DFT results

When radium ytterbium manganese oxide (Ra4YbMn3O12) in R-3m, no. 166 is calculated with HSE06, the calculated bandgap energy is 0.23 eV.